compound  symmetry  case  functional  interstitial sulfur binding energy [eV]  volume change on inserting one S atom [Å^3]  change in total magnetic moment of the cell on adding one S atom [Bohr magnetons]
Fe₅SiB₂  I4/mcm  S interstitial (Sᵢ)  DFT (r2SCAN)  -3.45  14.9  -1.02